DFT results

Hf3ZrTiSe10 [Cm], sheet, 1 layer by r²SCAN+D3(BJ) => energy of cleavage 0.36 J/m²
WMoS<sub>2</sub>Te<sub>2</sub> [Pm], two-dimensional structure, 2 layers by rVV10 => energy of cleavage 0.47 J/m²
ordered PtSe<sub>1.5</sub>Te<sub>0.5</sub> [C2/m], two-dimensional structure, 2 layers by rVV10 => energy of cleavage 0.59 J/m²
RhMn<sub>3</sub>Te<sub>8</sub> [R-3m], two-dimensional structure, 2 layers by r²SCAN+rVV10 => energy of cleavage 0.41 J/m²
ordered Zr<sub>0.75</sub>Ti<sub>0.25</sub>Se<sub>2</sub> [R-3m], two-dimensional structure, 1 layer by HSE06+D3 => energy of cleavage 0.23 J/m²
NbS<sub>2</sub>Br<sub>2</sub> [C2/m], two-dimensional structure, 2 layers by r²SCAN+D3(BJ) => energy of cleavage 0.27 J/m²
TiS<sub>2</sub>I<sub>2</sub> [P-1], two-dimensional structure, 1 layer by HSE06+D3 => energy of cleavage 0.17 J/m²
HfSn2Se6 [R-3], sheet, 1 layer by rVV10 => energy of cleavage 0.36 J/m²
HfSnS<sub>4</sub> [Pmc2<sub>1</sub>], two-dimensional structure, 1 layer by PET-OMAD-S+D3(BJ) (machine-learned potential) => energy of cleavage 0.52 J/m²
Sn<sub>2</sub>PtS<sub>5</sub>Se [Cm], two-dimensional structure, 2 layers by r²SCAN+D3(BJ) => energy of cleavage 0.34 J/m²
SnPtS<sub>2</sub>Se<sub>2</sub> [Cm], two-dimensional structure, 2 layers by r²SCAN+D3(BJ) => energy of cleavage 0.36 J/m²
PdV2S2Se4 [C2/m], sheet, 2 layers by r²SCAN+rVV10 => energy of cleavage 0.45 J/m²
ZrMo<sub>2</sub>Se<sub>4</sub>Te<sub>2</sub> [Cm], two-dimensional structure, 1 layer by rVV10 => energy of cleavage 0.46 J/m²
Hf4ZrS10 [C2/m], sheet, 1 layer by r²SCAN+D3(BJ) => energy of cleavage 0.34 J/m²
Nb<sub>2</sub>WMo<sub>2</sub>S<sub>10</sub> [Cm], two-dimensional structure, 2 layers by r²SCAN+D3(BJ)-ATM => energy of cleavage 0.37 J/m²
scandium oxide chloride [Pmmn], two-dimensional structure, 1 layer by r²SCAN+rVV10 => energy of cleavage 0.21 J/m²